Calculated properties

VZr5Sb2 (space group I4/mcm)
functional: r2SCAN
distance to the convex hull: 6 meV per atom
E_coh: 5.34 eV atom⁻¹
density of states at the Fermi level: 0.86 per eV per atom
unenhanced Sommerfeld coefficient γ: 16.24 mJ/(mol K²)
density: 7.16 g/cm3
formation energy E_f calculated with spin–orbit coupling (SOC): -0.562 eV atom⁻¹

AlFe4Hf3 (space group P4/mmm)
functional: r2SCAN
distance to the convex hull: 168 meV per atom
E_coh: 5.31 eV atom⁻¹
density of states at the Fermi level: 0.32 per eV per atom
unenhanced Sommerfeld coefficient γ: 5.92 mJ/(mol K²)
density: 10.9 g/cm3
formation energy E_f calculated with spin–orbit coupling (SOC): -0.155 eV atom⁻¹